Computed values

With r2SCAN+U, we obtain for poitevinite (CuSO4·H2O) a Néel point of 3.6 K, a molecular-field ordering temperature of 11 K, a Weiss temperature of -1.5 K, a magnon bandwidth W of 6.8 meV, a maximum spin-wave velocity of 1.1 km s⁻¹ and a spin-wave velocity along the slowest direction of 0.30 km s⁻¹.
With r2SCAN+rVV10, we obtain for O6 Pb3 Tc1 [Cmc21, no. 36] a Néel point of 6.1 K, a molecular-field ordering temperature of 10 K, a Weiss temperature of -8.3 K, a magnon bandwidth W of 9.5 meV and a maximum spin-wave velocity of 4.5 km s⁻¹.